Simulation summary

We ran TM on 3R-tantalum diselenide and found that its DOS near E_F (about ±0.2 eV) is 0.787 states/eV per atom and its avg. Fermi velocity v_F is 2.675 10⁵ m/s.